DFT results

- MnPtCu2 (P4/mmm), P = 2.5 GPa: DFT (LDA) orbital moment of the most magnetic element 0.020 μB